Simulation summary

ScSnF7 (space group P21) by r2SCAN → strongest IR peak position 550 cm^-1, intensity of the strongest IR band 498 km/mol, sum of IR intensities 3294 km/mol, wavenumber of the highest-lying longitudinal polar phonon 665 cm^-1